DFT results

compound & space group & method & result \\
\hline
Cu3 Pt1 & Pmmm & DFT-PBEsol & softest optical mode frequency at q = 0 (negative if unstable) 108.7 cm^-1; average linear CTE at 300 K 11.79 ppm/°C; heat-capacity-weighted average of the mode Grüneisen parameters at 300 K 2.113; C$_{p}$(300 K) 97.72 J/(mol K); entropy at 298.15 K 136.08 J/(mol K) \\
B1 C1 Co2 In2 Ni4 & I4/mmm & PBEsol+DMFT & linear specific heat coefficient γ 44.69 mJ/(mol K²) \\
Ag4 La1 Sn1 & F$\bar{4}$3m & DFT-r2SCAN & energy above the hull (EAH) 133 meV/atom; atomization energy per atom 3.34 eV per atom; N(E$_{F}$) 0.45 per eV per atom; bare linear specific-heat coefficient γ$_{b}$ 6.36 mJ/(mol K²); density ρ 8.85 g/cm³; formation enthalpy with spin-orbit coupling -0.229 eV per atom \\
Au2 Ga3 Sc3 & P$\bar{6}$2m & DFT-r2SCAN & energy above the hull (EAH) 90 meV/atom; atomization energy per atom 4.12 eV per atom; N(E$_{F}$) 0.47 per eV per atom; bare linear specific-heat coefficient γ$_{b}$ 8.80 mJ/(mol K²); density ρ 8.09 g/cm³; formation enthalpy with spin-orbit coupling -0.706 eV per atom \\